Computed values

1. hexagonal Co₆Sn₄B (P6₃/mmc, No. 194): DFT-r2SCAN cobalt 3d occupation number per atom 8.0, EF-referenced center of mass of the occupied Co 3d partial DOS -1.81 eV, tin 5s occupation number per atom 1.4, EF-referenced center of mass of the occupied Sn 5s partial DOS -8.01 eV, tin 5p occupation number per atom 2.7, EF-referenced center of mass of the occupied Sn 5p partial DOS -3.78 eV
2. monoclinic MgZn₂Ti₃O₈ (C2/m, No. 12): r2SCAN+U zinc 3d occupation number per atom 9.9, centroid of the occupied Zn 3d PDOS (E_VBM = 0) -6.80 eV, titanium 3d occupation number per atom 2.1, centroid of the occupied Ti 3d PDOS (E_VBM = 0) -4.28 eV, oxygen 2p occupation number per atom 5.2, centroid of the occupied O 2p PDOS (E_VBM = 0) -5.09 eV
3. Cd3In2Se3S3 (R3): r2SCAN+rVV10 cadmium 4d occupation number per atom 10, centroid of the occupied Cd 4d PDOS (E_VBM = 0) -7.75 eV, indium 5s occupation number per atom 1.0, centroid of the occupied In 5s PDOS (E_VBM = 0) -6.37 eV, indium 5p occupation number per atom 1.5, selenium 4p occupation number per atom 5.0
4. monoclinic C₂₆H₁₉N₃O₆ (C2, No. 5): r2SCAN+rVV10 nitrogen 2p occupation number per atom 3.6, centroid of the occupied N 2p PDOS (E_VBM = 0) -4.71 eV
5. orthorhombic Ti₆InGe (Amm2, No. 38): DFT-r2SCAN germanium 4s occupation number per atom 1.4, EF-referenced center of mass of the occupied Ge 4s partial DOS -9.09 eV, germanium 4p occupation number per atom 3.3, EF-referenced center of mass of the occupied Ge 4p partial DOS -3.08 eV
6. triclinic C₂₂H₁₆N₂O₁₂ (P-1, No. 2): r2SCAN+rVV10 carbon 2p occupation number per atom 2.5, centroid of the occupied C 2p PDOS (E_VBM = 0) -5.08 eV, hydrogen 1s occupation number per atom 0.6, centroid of the occupied H 1s PDOS (E_VBM = 0) -6.40 eV, oxygen 2p occupation number per atom 4.7, centroid of the occupied O 2p PDOS (E_VBM = 0) -3.07 eV
7. LaPt4In (Cmmm): DFT-r2SCAN indium 5s occupation number per atom 1.1, EF-referenced center of mass of the occupied In 5s partial DOS -6.88 eV, indium 5p occupation number per atom 2.2, EF-referenced center of mass of the occupied In 5p partial DOS -3.90 eV
8. monoclinic Au₆GaSn₂ (C2/m, No. 12): DFT-r2SCAN tin 5s occupation number per atom 1.7, EF-referenced center of mass of the occupied Sn 5s partial DOS -7.07 eV, tin 5p occupation number per atom 2.5, EF-referenced center of mass of the occupied Sn 5p partial DOS -3.51 eV
9. NiPd3Ga2 (Ibam): DFT-r2SCAN gallium 4p occupation number per atom 2.1, EF-referenced center of mass of the occupied Ga 4p partial DOS -3.52 eV
10. hexagonal Na₃La₉O₃(BO₃)₈ (P-62m, No. 189): DFT-r2SCAN oxygen 2p occupation number per atom 4.8, centroid of the occupied O 2p PDOS (E_VBM = 0) -2.36 eV
11. Tl5AuCl8 (I-4): r2SCAN+rVV10 thallium 6s occupation number per atom 1.9, centroid of the occupied Tl 6s PDOS (E_VBM = 0) -3.33 eV, thallium 6p occupation number per atom 0.8, gold 5d occupation number per atom 9.0, centroid of the occupied Au 5d PDOS (E_VBM = 0) -4.90 eV, chlorine 3p occupation number per atom 5.4
12. monoclinic Ba₆YCu₃O₁₁ (Cm, No. 8): DFT-r2SCAN barium 5p occupation number per atom 5.9, centroid of the occupied Ba 5p PDOS (E_VBM = 0) -11.28 eV, yttrium 4d occupation number per atom 1.4, centroid of the occupied Y 4d PDOS (E_VBM = 0) -2.59 eV, copper 3d occupation number per atom 9.2, centroid of the occupied Cu 3d PDOS (E_VBM = 0) -2.77 eV
13. orthorhombic PaCr₂B₆ (Immm, No. 71): DFT-r2SCAN boron 2p occupation number per atom 2.4, EF-referenced center of mass of the occupied B 2p partial DOS -5.30 eV
14. orthorhombic YB₃O₆ (Pca2₁, No. 29): DFT-r2SCAN yttrium 4d occupation number per atom 1.1, centroid of the occupied Y 4d PDOS (E_VBM = 0) -2.68 eV, boron 2p occupation number per atom 1.1, centroid of the occupied B 2p PDOS (E_VBM = 0) -5.67 eV, oxygen 2p occupation number per atom 4.9, centroid of the occupied O 2p PDOS (E_VBM = 0) -3.16 eV
15. tetragonal Cs₂Hg₂SnI₄ (I4/mmm, No. 139): r2SCAN+rVV10 tin 5p occupation number per atom 2.0, iodine 5p occupation number per atom 5.5, EF-referenced center of mass of the occupied I 5p partial DOS -2.57 eV
16. orthorhombic CsGd₂CuSeS₃ (Cmcm, No. 63): r2SCAN+rVV10 cesium 5p occupation number per atom 6.0, centroid of the occupied Cs 5p PDOS (E_VBM = 0) -8.04 eV, gadolinium 5d occupation number per atom 1.9, gadolinium 4f occupation number per atom 7.1, centroid of the occupied Gd 4f PDOS (E_VBM = 0) -4.90 eV, copper 3d occupation number per atom 9.7
17. hexagonal WO₃ (P6₃cm, No. 185): DFT-r2SCAN tungsten 5d occupation number per atom 3.0, centroid of the occupied W 5d PDOS (E_VBM = 0) -4.39 eV, oxygen 2p occupation number per atom 4.8, centroid of the occupied O 2p PDOS (E_VBM = 0) -2.74 eV
18. TmCoSn (Pnma): DFT-r2SCAN tin 5p occupation number per atom 3.2, EF-referenced center of mass of the occupied Sn 5p partial DOS -2.84 eV
19. monoclinic NiRh₂Sn₄ (C2/m, No. 12): DFT-r2SCAN nickel 3d occupation number per atom 8.9, EF-referenced center of mass of the occupied Ni 3d partial DOS -1.77 eV, rhodium 4d occupation number per atom 8.5, EF-referenced center of mass of the occupied Rh 4d partial DOS -2.42 eV, tin 5s occupation number per atom 1.5, EF-referenced center of mass of the occupied Sn 5s partial DOS -7.30 eV
20. orthorhombic Sc₁₁Ga₄Al₉ (Cmmm, No. 65): DFT-r2SCAN scandium 3d occupation number per atom 2.0, EF-referenced center of mass of the occupied Sc 3d partial DOS -1.82 eV, gallium 4s occupation number per atom 1.1, EF-referenced center of mass of the occupied Ga 4s partial DOS -7.03 eV, gallium 4p occupation number per atom 2.4, EF-referenced center of mass of the occupied Ga 4p partial DOS -2.94 eV
21. YCrF6 (C2/m): r2SCAN+U+rVV10 yttrium 4d occupation number per atom 0.9, centroid of the occupied Y 4d PDOS (E_VBM = 0) -4.35 eV, chromium 3d occupation number per atom 3.9, centroid of the occupied Cr 3d PDOS (E_VBM = 0) -2.02 eV, fluorine 2p occupation number per atom 5.6, centroid of the occupied F 2p PDOS (E_VBM = 0) -3.61 eV
22. orthorhombic Ba₂Pd₃As₃ (Immm, No. 71): DFT-r2SCAN arsenic 4p occupation number per atom 3.9, EF-referenced center of mass of the occupied As 4p partial DOS -3.10 eV
23. Rb2NiCrSe4 (Fddd): r2SCAN+rVV10 selenium 4p occupation number per atom 4.7, centroid of the occupied Se 4p PDOS (E_VBM = 0) -2.60 eV
24. orthorhombic Fe₃IrPt₄ (Pmma, No. 51): DFT-r2SCAN iron 3d occupation number per atom 6.5, EF-referenced center of mass of the occupied Fe 3d partial DOS -3.41 eV, iridium 5d occupation number per atom 8.0, EF-referenced center of mass of the occupied Ir 5d partial DOS -3.34 eV, platinum 5d occupation number per atom 9.0, EF-referenced center of mass of the occupied Pt 5d partial DOS -3.90 eV